DFT results

* RhCo2ScC [P4/mmm, No. 123]: DFT-r2SCAN E_hull 150 meV/atom, crystal binding energy relative to isolated atoms 5.59 eV per atom, DOS at the Fermi level 0.19 per eV per atom, bare Sommerfeld coefficient 2.25 mJ/(mol K²), mass per unit volume 7.65 g/cm3
* PdIr5V2 [Amm2, No. 38]: DFT-r2SCAN E_hull 56 meV/atom, crystal binding energy relative to isolated atoms 6.58 eV per atom, DOS at the Fermi level 0.51 per eV per atom, bare Sommerfeld coefficient 9.60 mJ/(mol K²), mass per unit volume 17.54 g/cm3, E_form (SOC) -0.450 eV per atom
* Ag2K3Cl7 [I4/mmm, No. 139]: r²SCAN+rVV10 E_hull 9 meV/atom, crystal binding energy relative to isolated atoms 3.00 eV per atom, DOS at the Fermi level 0.17 per eV per atom, bare Sommerfeld coefficient 4.8 mJ/(mol K²), mass per unit volume 3.03 g/cm3
* CuRhZrMg [F-43m, No. 216]: DFT-r2SCAN E_hull 74 meV/atom, crystal binding energy relative to isolated atoms 4.63 eV per atom, DOS at the Fermi level 0.70 per eV per atom, bare Sommerfeld coefficient 6.60 mJ/(mol K²), mass per unit volume 7.20 g/cm3
* Nb3MnS6 [P6322, No. 182]: DFT-r2SCAN E_hull 0.0 meV/atom, crystal binding energy relative to isolated atoms 5.35 eV per atom, DOS at the Fermi level 0.33 per eV per atom, bare Sommerfeld coefficient 7.8 mJ/(mol K²), mass per unit volume 4.73 g/cm3; vs measured: density = 4.78 g/cm³ (X-ray)
* SnTlPt2 [Pmmn, No. 59]: DFT-r2SCAN E_hull 0.0 meV/atom, crystal binding energy relative to isolated atoms 4.60 eV per atom, DOS at the Fermi level 0.36 per eV per atom, bare Sommerfeld coefficient 3.36 mJ/(mol K²), mass per unit volume 14.09 g/cm3, E_form (SOC) -0.386 eV per atom
* Fe5Ir6Ga [Cmmm]: DFT-r2SCAN E_hull 3 meV/atom, crystal binding energy relative to isolated atoms 5.99 eV per atom, DOS at the Fermi level 0.25 per eV per atom, bare Sommerfeld coefficient 7.1 mJ/(mol K²), mass per unit volume 15.43 g/cm3, E_form (SOC) -0.232 eV per atom
* Pt4Y3Ca2 [P21/c, No. 14]: DFT-r2SCAN E_hull 23 meV/atom, crystal binding energy relative to isolated atoms 5.51 eV per atom, DOS at the Fermi level 0.53 per eV per atom, bare Sommerfeld coefficient 11.16 mJ/(mol K²), mass per unit volume 8.82 g/cm3, E_form (SOC) -1.113 eV per atom
* RuLa2PN [P4/nmm, No. 129]: DFT-r2SCAN E_hull 108 meV/atom, crystal binding energy relative to isolated atoms 5.70 eV per atom, DOS at the Fermi level 0.60 per eV per atom, bare Sommerfeld coefficient 7.05 mJ/(mol K²), mass per unit volume 7.07 g/cm3
* GaNiLaCa [Amm2, No. 38]: DFT-r2SCAN E_hull 97 meV/atom, crystal binding energy relative to isolated atoms 3.74 eV per atom, DOS at the Fermi level 0.76 per eV per atom, bare Sommerfeld coefficient 7.20 mJ/(mol K²), mass per unit volume 5.17 g/cm3
* PdTeSe [P3m1, No. 156]: r²SCAN+rVV10 E_hull 0.0 meV/atom, crystal binding energy relative to isolated atoms 3.56 eV per atom, DOS at the Fermi level 0.43 per eV per atom, bare Sommerfeld coefficient 3.06 mJ/(mol K²), mass per unit volume 7.88 g/cm3, E_form (SOC) -0.337 eV per atom
* B2 InPd: DFT-r2SCAN E_hull 6 meV/atom, crystal binding energy relative to isolated atoms 3.82 eV per atom, DOS at the Fermi level 0.31 per eV per atom, bare Sommerfeld coefficient 1.46 mJ/(mol K²), mass per unit volume 10.53 g/cm3
* NbCoNiIn [F-43m]: DFT-r2SCAN E_hull 55 meV/atom, crystal binding energy relative to isolated atoms 4.69 eV per atom, DOS at the Fermi level 0.58 per eV per atom, bare Sommerfeld coefficient 5.44 mJ/(mol K²), mass per unit volume 9.23 g/cm3
* Pt4Rh2W [C2/m, No. 12]: DFT-r2SCAN E_hull 25 meV/atom, crystal binding energy relative to isolated atoms 6.16 eV per atom, DOS at the Fermi level 0.77 per eV per atom, bare Sommerfeld coefficient 12.74 mJ/(mol K²), mass per unit volume 18.73 g/cm3, E_form (SOC) -0.212 eV per atom
* AlHf4N2 [Cmcm, No. 63]: DFT-r2SCAN E_hull 71 meV/atom, crystal binding energy relative to isolated atoms 6.74 eV per atom, DOS at the Fermi level 0.35 per eV per atom, bare Sommerfeld coefficient 5.81 mJ/(mol K²), mass per unit volume 12.07 g/cm3, E_form (SOC) -1.229 eV per atom
* Ca2MgAu7 [P-4m2]: DFT-r2SCAN E_hull 66 meV/atom, crystal binding energy relative to isolated atoms 3.55 eV per atom, DOS at the Fermi level 0.35 per eV per atom, bare Sommerfeld coefficient 8.3 mJ/(mol K²), mass per unit volume 11.61 g/cm3, E_form (SOC) -0.568 eV per atom
* Ga7MgSr2 [P-4m2, No. 115]: DFT-r2SCAN E_hull 0.0 meV/atom, crystal binding energy relative to isolated atoms 2.99 eV per atom, DOS at the Fermi level 0.22 per eV per atom, bare Sommerfeld coefficient 5.2 mJ/(mol K²), mass per unit volume 5.33 g/cm3
* Ir3Te2Se6 [R-3, No. 148]: DFT-r2SCAN E_hull 42 meV/atom, crystal binding energy relative to isolated atoms 4.04 eV per atom, DOS at the Fermi level 0.38 per eV per atom, bare Sommerfeld coefficient 9.8 mJ/(mol K²), mass per unit volume 9.11 g/cm3, E_form (SOC) -0.293 eV per atom
* Fe3Ti2Sc [P4/mmm, No. 123]: DFT-r2SCAN E_hull 107 meV/atom, crystal binding energy relative to isolated atoms 4.66 eV per atom, DOS at the Fermi level 1.00 per eV per atom, bare Sommerfeld coefficient 14.16 mJ/(mol K²), mass per unit volume 5.80 g/cm3
* InRh5Hf4 [P4/mmm, No. 123]: DFT-r2SCAN E_hull 65 meV/atom, crystal binding energy relative to isolated atoms 6.36 eV per atom, DOS at the Fermi level 0.64 per eV per atom, bare Sommerfeld coefficient 15.0 mJ/(mol K²), mass per unit volume 13.04 g/cm3, E_form (SOC) -0.858 eV per atom
* VAl8 [I4/mmm]: DFT-r2SCAN E_hull 91 meV/atom, crystal binding energy relative to isolated atoms 3.77 eV per atom, DOS at the Fermi level 0.49 per eV per atom, bare Sommerfeld coefficient 10.35 mJ/(mol K²), mass per unit volume 3.14 g/cm3
* Hf2SbTe2 [P21/m, No. 11]: r²SCAN+rVV10 E_hull 43 meV/atom, crystal binding energy relative to isolated atoms 5.04 eV per atom, DOS at the Fermi level 0.49 per eV per atom, bare Sommerfeld coefficient 5.75 mJ/(mol K²), mass per unit volume 8.73 g/cm3, E_form (SOC) -0.806 eV per atom
* Ga2WHf2 [P4/mbm, No. 127]: DFT-r2SCAN E_hull 84 meV/atom, crystal binding energy relative to isolated atoms 5.67 eV per atom, DOS at the Fermi level 0.48 per eV per atom, bare Sommerfeld coefficient 5.65 mJ/(mol K²), mass per unit volume 12.95 g/cm3, E_form (SOC) -0.398 eV per atom
* AuPd2Mo [R-3m, No. 166]: DFT-r2SCAN E_hull 58 meV/atom, crystal binding energy relative to isolated atoms 4.34 eV per atom, DOS at the Fermi level 1.00 per eV per atom, bare Sommerfeld coefficient 9.40 mJ/(mol K²), mass per unit volume 13.41 g/cm3, E_form (SOC) -0.029 eV per atom